DFT results

r²SCAN+SOC gives WMn3Pd12 (P4/mmm, tetragonal) an anisotropy constant K of 0.60 MJ/m³, a magnetic anisotropy energy (MAE) of 0.30 meV per magnetic atom, a magnetocrystalline anisotropy field μ₀H_A of 2.2 T, a κ (magnetic hardness) of 1.25, an upper limit of the energy product of 97 kJ/m³ and a μ₀M_spin of 0.70 T.